First-principles data

Q: What does r²SCAN give for palladium silver phosphide (Pd20Ag3P6) in Fm-3m?
A: The bulk modulus K is 168 GPa.

Task: estimate the r2SCAN+rVV10 result for SnIn6Mg3Te6I8 in P3m1.
Answer: bulk modulus K 20 GPa

Task: estimate the rVV10 result for Bi4Se4Br3Cl in Cm.
Answer: bulk modulus K 26 GPa

Q: What does r²SCAN give for intermetallic Ti4Co3Cu in Pmmm?
A: The bulk modulus K is 152 GPa.

Q: What does r²SCAN give for titanium gallium antimonide (Ti5GaSb2) in I4/mcm?
A: The bulk modulus K is 128 GPa.

Q: What does r2SCAN+U give for weberite-type CrMgAg2F7?
A: The bulk modulus K is 82 GPa.

Task: estimate the MACE-MPA-0 (machine-learned potential) result for intermetallic ScPd2Ni in P4/mmm.
Answer: bulk modulus K 139 GPa

Q: What does PET-MAD-S 1.6 (machine-learned potential) give for intermetallic OsRuAl4 in Pmc2_1 (1 + 1 superlattice)?
A: The bulk modulus K is 167 GPa.

Task: estimate the r²SCAN result for ytterbium cobalt silicide (YbCo2Si2) in I4/mmm.
Answer: bulk modulus K 141 GPa

Task: estimate the r²SCAN result for Al2CuIr2VTi2 in P-4m2.
Answer: bulk modulus K 194 GPa

Task: estimate the PET-OMat-S (machine-learned potential) result for intermetallic Ta3Co3Cu4 in P3m1.
Answer: bulk modulus K 155 GPa

Q: What does r2SCAN+rVV10 give for calcium niobium nitride (Ca2NbN2) in P-3m1?
A: The bulk modulus K is 92 GPa.

Task: estimate the SOGGA result for ReAlPb in I4mm.
Answer: bulk modulus K 150 GPa

Q: What does r²SCAN give for La2ScRhPd2Sn3 in Amm2?
A: The bulk modulus K is 96 GPa.

Task: estimate the PET-OMAD-S (machine-learned potential) result for intermetallic RuPt2Ag in P4/mmm.
Answer: bulk modulus K 212 GPa

Q: What does r²SCAN give for palladium copper boride (Pd3Cu3B) in Fd-3m?
A: The bulk modulus K is 185 GPa.

Q: What does r²SCAN give for CsGeSb in P6_3mc (on the lattice of CsSnSb)?
A: The bulk modulus K is 14 GPa.

Q: What does r²SCAN give for BaSrIrZn6 in P3m1?
A: The bulk modulus K is 37 GPa.

Task: estimate the r²SCAN result for intermetallic NbWNi6 in Pmm2.
Answer: bulk modulus K 251 GPa

Task: estimate the r²SCAN result for intermetallic Ca5InAl5 in P-6m2.
Answer: bulk modulus K 44 GPa

Task: estimate the PET-OMAD-S (machine-learned potential) result for copper lead tungsten telluride (Cu6PbWTe8) in F-43m.
Answer: bulk modulus K 39 GPa

Q: What does r²SCAN give for rhombohedral DyOF?
A: The bulk modulus K is 154 GPa.

Q: What does r²SCAN give for intermetallic Sc3MgHf2 in P4/mmm?
A: The bulk modulus K is 64 GPa.

Task: estimate the r²SCAN result for La3Pd2Al9 in Immm.
Answer: bulk modulus K 80 GPa

Q: What does r²SCAN give for Zr4AlSnC2 in P-6m2?
A: The bulk modulus K is 135 GPa.

Q: What does r²SCAN give for Hf3TiN2 in Pm?
A: The bulk modulus K is 201 GPa.

Task: estimate the r²SCAN result for Pb2(CO3)(S2O3) in Pnma.
Answer: bulk modulus K 56 GPa

Task: estimate the MACE-MPA-0 (machine-learned potential) result for CrIr5 in Cmmm.
Answer: bulk modulus K 378 GPa

Q: What does r²SCAN give for magnesium cadmium oxide (Mg5CdO6) in P-3m1?
A: The bulk modulus K is 162 GPa.

Task: estimate the r²SCAN result for zinc-blende MnSe in F-43m.
Answer: bulk modulus K 52 GPa

Q: What does r²SCAN give for Ba3SiO in Imma?
A: The bulk modulus K is 42 GPa.

Q: What does r²SCAN give for MoSb2O6 in P-1?
A: The bulk modulus K is 48 GPa.